Simulation summary

1. SmBi3O6 (space group Pa-3): r²SCAN (remark: 4f levels left out) calculated bandgap energy 3.20 eV
2. GaLuO3 (space group P6_3cm): r²SCAN0 calculated bandgap energy 5.82 eV
3. SnTiBa2O6 (space group Fm-3m): HSE calculated bandgap energy 4.48 eV
4. SmCsGeSe4 (space group P2_12_12_1): revTPSS (remark: 4f levels left out) calculated bandgap energy 1.83 eV [experimental value: band gap 2.2 eV (orthorhombic)]
5. LiAs (space group P21/c), (010) surface, 10.5 Å film: HSE calculated bandgap energy 0.00 eV
6. Eu2GeOsO8 (space group C2): HSE calculated bandgap energy 0.82 eV
7. CuGeAsSe (space group Pmn21): HSE calculated bandgap energy 0.00 eV
8. CuPt-ordered In0.5Ga0.5Sb (space group R3m): GW (G0W0 from HSE06) calculated bandgap energy 0.22 eV [experimental value: In0.5Ga0.5Sb (alloy, F-43m): band gap 0.34 eV]
9. InGaAlP3 (space group P3m1), +1.5% biaxial strain in the (0001) plane, other dimensions held: HSE calculated bandgap energy 1.84 eV
10. Ti3Al2O9 (space group C2/c): DD-RSH-CAM calculated bandgap energy 4.95 eV
11. CrNaFr2H6 (space group P-3m1): r²SCAN calculated bandgap energy 3.21 eV
12. ordered Hg0.2Zn0.8Te (space group R3m), at 1.5 GPa: AM05 calculated bandgap energy 0.47 eV
13. Pt9Rh2Fe (space group P4/mmm): HSE calculated bandgap energy 0.00 eV
14. Zr2AtCl5 (space group Amm2): HSE calculated bandgap energy 0.83 eV
15. NiBaSi (space group Pnma): HSE calculated bandgap energy 0.00 eV
16. PbSr2Sb2 (space group Cmc2_1): HSE calculated bandgap energy 0.61 eV
17. C11H10N2O2 (space group Cc): HSE calculated bandgap energy 4.18 eV
18. rock salt silver monochloride (space group Fm-3m): r²SCAN calculated bandgap energy 1.48 eV [experimental value: band gap 3.2 eV (rock-salt, 300 K, indirect)]
19. Ru3Zr5 (space group P4/mmm), under uniaxial strain of -2.25% in the [110] direction: WC calculated bandgap energy 0.00 eV
20. Co6WV (space group P-6m2): r²SCAN calculated bandgap energy 0.00 eV
21. PdBaO3 (space group C2/m): HSE calculated bandgap energy 3.21 eV
22. FeIrScB2 (space group I-4m2): LDA calculated bandgap energy 0.00 eV
23. ZnKAs (space group P6_3/mmc): optB88-vdW calculated bandgap energy 0.28 eV
24. ordered In0.6Al0.4P0.4Sb0.6 (space group R3m), +3% uniaxial deformation along [1-100], cell otherwise fixed: HSE calculated bandgap energy 0.00 eV
25. CdHgZnS3 (space group P3m1): r²SCAN calculated bandgap energy 0.92 eV
26. ZnMg5 (space group Amm2), (100)-plane biaxial strain: +2%: HSE calculated bandgap energy 0.00 eV
27. Al4AgPd3La2 (space group P-4m2): r²SCAN calculated bandgap energy 0.00 eV
28. GeAsSe (space group P-3m1): HSE calculated bandgap energy 0.00 eV
29. AlNi2Hf2 (space group P4/mbm): r²SCAN calculated bandgap energy 0.00 eV
30. gillespite-type CrSrSi4O10: HSE calculated bandgap energy 4.33 eV
31. Cs2KYBr6 (space group P4/mmm), P4/mmm order with 33% unlike pairs: HSE calculated bandgap energy 3.69 eV
32. InBi2S4I (space group C2/m): r²SCAN calculated bandgap energy 1.63 eV